CGa2Mo2 (P6_3/mmc) by r²SCAN -> vibrational entropy (50 K) 11.0 J/(mol K), vibrational entropy (100 K) 41.0 J/(mol K), vibrational entropy (200 K) 95.5 J/(mol K), vibrational entropy (298 K) 135.5 J/(mol K), vibrational entropy (600 K) 215.0 J/(mol K), vibrational entropy (1000 K) 277.0 J/(mol K)
Ga2Al3N5 (Imm2) by PBEsol -> lowest optical phonon at the zone centre (negative if imaginary) 148.4 cm⁻¹, mean electronic relative permittivity 5.061, mean linear thermal expansion coefficient at 300 K 3.244 10⁻⁶/K, mean Grüneisen parameter at 300 K 0.766, heat capacity at constant pressure at 300 K 163.3 J/(mol K), entropy at 298.15 K 130.2 J/(mol K)
MgPY2 (R-3m) by r2SCAN+rVV10 -> energy above hull 126 meV/atom, cohesive energy 4.38 eV/atom, states at Fermi level 0.59 per eV per atom, unenhanced Sommerfeld coefficient 5.56 mJ/(mol K²), density 3.56 g/cm³
Ba2GePd2 (Fdd2) by r²SCAN -> energy above hull 19 meV/atom, cohesive energy 3.94 eV/atom, states at Fermi level 0.07 per eV per atom, unenhanced Sommerfeld coefficient 0.90 mJ/(mol K²), density 7.08 g/cm³
GaGe5Mn6Zr (P-6m2) by r²SCAN -> energy above hull 27 meV/atom, cohesive energy 3.91 eV/atom, states at Fermi level 0.23 per eV per atom, unenhanced Sommerfeld coefficient 7.2 mJ/(mol K²), density 7.68 g/cm³
zircon-type O4ScV (I4_1/amd) by PBEsol -> lowest optical phonon at the zone centre (negative if imaginary) 97.49 cm⁻¹, mean linear thermal expansion coefficient at 300 K 5.480 10⁻⁶/K, mean Grüneisen parameter at 300 K 1.005, heat capacity at constant pressure at 300 K 111.06 J/(mol K), entropy at 298.15 K 110.88 J/(mol K) [observed: linear thermal expansion coefficient = 3.9 10⁻⁶/K (zircon, along a, 293 to 1473 K, high-temperature XRD)]
CaSe3Sn (R-3) by r2SCAN+rVV10 -> vibrational entropy (50 K) 27.0 J/(mol K), vibrational entropy (100 K) 74.5 J/(mol K), vibrational entropy (200 K) 145.5 J/(mol K), vibrational entropy (298 K) 192.5 J/(mol K), vibrational entropy (600 K) 277.5 J/(mol K), vibrational entropy (1000 K) 341.0 J/(mol K)
Co2Ge2La (P4/nmm) by r²SCAN -> energy above hull 78 meV/atom, cohesive energy 4.69 eV/atom, states at Fermi level 0.73 per eV per atom, unenhanced Sommerfeld coefficient 8.55 mJ/(mol K²), density 7.80 g/cm³
beta-WB (Cmcm) by PET-OMAD-S (machine-learned potential) -> lowest optical phonon at the zone centre (negative if imaginary) 160.2 cm⁻¹, mean linear thermal expansion coefficient at 300 K 6.696 10⁻⁶/K, mean Grüneisen parameter at 300 K 2.055, heat capacity at constant pressure at 300 K 38.34 J/(mol K), entropy at 298.15 K 42.48 J/(mol K) [observed: WB (I41/amd): linear thermal expansion coefficient = 6.9 10⁻⁶/K (293 to 2478 K, approximate), heat capacity = 33.52 J/(mol K) (298.16 K); WB (tetragonal, I41/amd): standard entropy = 33.1 J/(mol K) (298 K)]
pyrite-type GeN2 (Pa-3) by r²SCAN -> vibrational entropy (50 K) 0.6 J/(mol K), vibrational entropy (100 K) 4.2 J/(mol K), vibrational entropy (200 K) 17.4 J/(mol K), vibrational entropy (298 K) 32.1 J/(mol K), vibrational entropy (600 K) 70.8 J/(mol K), vibrational entropy (1000 K) 105.6 J/(mol K)
Rh3PdGa4 (Pmmm) by r²SCAN -> energy above hull 51 meV/atom, cohesive energy 4.63 eV/atom, states at Fermi level 0.55 per eV per atom, unenhanced Sommerfeld coefficient 10.40 mJ/(mol K²), density 10.44 g/cm³
AgAuIn (I4mm) by r²SCAN -> energy above hull 63 meV/atom, cohesive energy 3.03 eV/atom, states at Fermi level 0.28 per eV per atom, unenhanced Sommerfeld coefficient 2.01 mJ/(mol K²), density 12.06 g/cm³, formation energy with spin-orbit coupling -0.129 eV/atom
CoCrCu2O4 (P-3m1) by r2SCAN+U -> vibrational entropy (50 K) 9.6 J/(mol K), vibrational entropy (100 K) 35.2 J/(mol K), vibrational entropy (200 K) 91.2 J/(mol K), vibrational entropy (298 K) 141.6 J/(mol K), vibrational entropy (600 K) 257.6 J/(mol K), vibrational entropy (1000 K) 354.4 J/(mol K)
CrNi3Pd (P-1) by r²SCAN -> energy above hull 119 meV/atom, cohesive energy 4.25 eV/atom, states at Fermi level 1.10 per eV per atom, unenhanced Sommerfeld coefficient 12.95 mJ/(mol K²), density 9.26 g/cm³
RhTi3 (Pm-3n) by r²SCAN -> energy above hull 64 meV/atom, cohesive energy 5.31 eV/atom, states at Fermi level 0.96 per eV per atom, unenhanced Sommerfeld coefficient 9.04 mJ/(mol K²), density 6.51 g/cm³
NbO6Sr2Zr (Fm-3m) by r²SCAN -> energy above hull 49 meV/atom, cohesive energy 6.57 eV/atom, states at Fermi level 0.22 per eV per atom, unenhanced Sommerfeld coefficient 5.2 mJ/(mol K²), density 5.52 g/cm³
SeTe2 (P-3m1) by r2SCAN+rVV10 -> energy above hull 83 meV/atom, cohesive energy 2.51 eV/atom, states at Fermi level 0.29 per eV per atom, unenhanced Sommerfeld coefficient 2.04 mJ/(mol K²), density 6.53 g/cm³, formation energy with spin-orbit coupling 0.064 eV/atom
AlCa2Zn10 (Pnnm) by r²SCAN -> energy above hull 60 meV/atom, cohesive energy 1.93 eV/atom, states at Fermi level 0.25 per eV per atom, unenhanced Sommerfeld coefficient 7.5 mJ/(mol K²), density 5.48 g/cm³
Ba3Pt8Zn (R3m) by r²SCAN -> energy above hull 86 meV/atom, cohesive energy 5.11 eV/atom, states at Fermi level 0.35 per eV per atom, unenhanced Sommerfeld coefficient 9.8 mJ/(mol K²), density 13.9 g/cm³, formation energy with spin-orbit coupling -0.644 eV/atom
AgNdPb (P6_3mc) by r²SCAN (remark: 4f levels left out) -> energy above hull 0.0 meV/atom, states at Fermi level 0.13 per eV per atom, unenhanced Sommerfeld coefficient 0.93 mJ/(mol K²), density 9.67 g/cm³, formation energy with spin-orbit coupling -0.579 eV/atom
CoSrZn11 (C2/m) by r²SCAN -> energy above hull 88 meV/atom, cohesive energy 1.87 eV/atom, states at Fermi level 0.31 per eV per atom, unenhanced Sommerfeld coefficient 9.5 mJ/(mol K²), density 7.12 g/cm³
Ge2NiO6 (P4_2/mnm) by r2SCAN, quasi-harmonic to first order, at constant pressure, with the electrons' part, if any -> heat capacity at constant pressure at 300 K by r2SCAN 154.8 J/(mol K)
Ru2SiY2 (C2/c) by r²SCAN -> energy above hull 43 meV/atom, cohesive energy 5.72 eV/atom, states at Fermi level 0.43 per eV per atom, unenhanced Sommerfeld coefficient 5.10 mJ/(mol K²), density 6.91 g/cm³
MoTa6W2 (C2/m) by r²SCAN -> energy above hull 41 meV/atom, cohesive energy 7.77 eV/atom, states at Fermi level 0.84 per eV per atom, unenhanced Sommerfeld coefficient 17.91 mJ/(mol K²), density 16.62 g/cm³, formation energy with spin-orbit coupling -0.064 eV/atom
Ag2F6Mn (P-3) by r2SCAN+U -> isochoric heat capacity (50 K) 61.2 J/(mol K), isochoric heat capacity (100 K) 110.7 J/(mol K), isochoric heat capacity (200 K) 166.5 J/(mol K), isochoric heat capacity (298 K) 191.7 J/(mol K), isochoric heat capacity (600 K) 215.1 J/(mol K), isochoric heat capacity (1000 K) 220.5 J/(mol K)
Cr2ScSe6Tl3 (C2/m) by r²SCAN -> energy above hull 23 meV/atom, cohesive energy 3.65 eV/atom, states at Fermi level 0.04 per eV per atom, unenhanced Sommerfeld coefficient 1.1 mJ/(mol K²), density 7.00 g/cm³, formation energy with spin-orbit coupling -0.910 eV/atom
CaNiAuSi2 (I-4m2) by r²SCAN -> energy above hull 105 meV/atom, cohesive energy 4.43 eV/atom, states at Fermi level 0.50 per eV per atom, unenhanced Sommerfeld coefficient 5.85 mJ/(mol K²), density 6.89 g/cm³, formation energy with spin-orbit coupling -0.549 eV/atom
GaPdSc2 (P4/mmm) by r²SCAN -> energy above hull 4 meV/atom, cohesive energy 4.54 eV/atom, states at Fermi level 0.47 per eV per atom, unenhanced Sommerfeld coefficient 4.40 mJ/(mol K²), density 6.04 g/cm³
Ba3Ga2Sb4 (C2/m) by r2SCAN+rVV10 -> energy above hull 51 meV/atom, cohesive energy 3.54 eV/atom, states at Fermi level 0.15 per eV per atom, unenhanced Sommerfeld coefficient 3.15 mJ/(mol K²), density 5.58 g/cm³, formation energy with spin-orbit coupling -0.884 eV/atom
RuCo2Ni2 (R-3m), -0.8% biaxial strain in the (0001) plane by PBEsol+DMFT -> electronic heat capacity coefficient γ 57.20 mJ/(mol K²)
ScRu6P4 (P-6m2) by r²SCAN -> isochoric heat capacity (50 K) 41 J/(mol K), isochoric heat capacity (100 K) 123 J/(mol K), isochoric heat capacity (200 K) 212 J/(mol K), isochoric heat capacity (298 K) 242 J/(mol K), isochoric heat capacity (600 K) 266 J/(mol K), isochoric heat capacity (1000 K) 272 J/(mol K)
α-CoV2O6 (C2/m) by r2SCAN+U -> isochoric heat capacity (50 K) 21.6 J/(mol K), isochoric heat capacity (100 K) 65.7 J/(mol K), isochoric heat capacity (200 K) 128.7 J/(mol K), isochoric heat capacity (298 K) 162.9 J/(mol K), isochoric heat capacity (600 K) 203.4 J/(mol K), isochoric heat capacity (1000 K) 216.0 J/(mol K)